Calculated properties

According to HSE06, stannite-type copper manganese tin sulfide has a theoretical least direct gap of 1.36 eV. When Cu2MnSnS4 (I-42m) is measured, the band gap is 1.59 eV (stannite, direct).
At the r2SCANh level, KSbO3 (space group R-3) shows a theoretical least direct gap of 4.78 eV and a density of 4.55 g/cm³.
According to HSE06, In$_{3}$Zn$_{2}$Cu$_{3}$S$_{8}$ (space group P$\bar{4}$) has a theoretical least direct gap of 1.55 eV.
According to HSE06, Lu$_{3}$LaO$_{6}$ (space group Pmc2$_{1}$) has a theoretical least direct gap of 5.99 eV.